Simulation summary

At the HSE06 level, BaSrPdGa (space group R3m) (at 2 GPa) shows a density of states within about 0.2 eV of the Fermi level of 0.824 states/eV per atom and a mean Fermi velocity of 3.933 10⁵ m/s. At the r2SCAN level, a (10-10)-oriented surface of hexagonal Ti2Al (space group P63/mmc) (3.9 Å film) shows a density of states within about 0.2 eV of the Fermi level of 2.091 states/eV per atom.